Calculated properties

Calculations on Ti3ZrHf2N6 in #12 with r²SCAN yield a shortest Ti–N bond length of 2.15 Å, a shortest Hf–N bond length of 2.22 Å and a shortest Zr–N bond length of 2.25 Å. With r2SCAN+rVV10, we obtain for Rb2NbI5Cl in I4mm a shortest Nb–Cl bond length of 2.35 Å, a shortest Nb–I bond length of 2.73 Å and a shortest Rb–I bond length of 3.88 Å. Calculations on Zr2Hf2C3 in #12 with r²SCAN yield a shortest Hf–C bond length of 2.23 Å and a shortest Zr–C bond length of 2.30 Å. Calculations on Mg8Pt2Bi3 in Cmmm with r²SCAN yield a shortest Mg–Pt bond length of 2.72 Å and a shortest Mg–Bi bond length of 2.93 Å. With r2SCAN+rVV10, we obtain for Ta3In2Te6 in #155 a shortest Ta–Te bond length of 2.79 Å and a shortest In–Te bond length of 3.32 Å. With r²SCAN, we obtain for BiCuHf2 in #11 a shortest Hf–Cu bond length of 2.66 Å and a shortest Cu–Bi bond length of 2.70 Å. Calculations on CoSmAsO in #129 with r²SCAN yield a shortest Sm–O bond length of 2.29 Å and a shortest Co–As bond length of 2.30 Å. Calculations on Mg3O7C2 in #121 with r²SCAN yield a shortest C–O bond length of 1.27 Å and a shortest Mg–O bond length of 1.92 Å.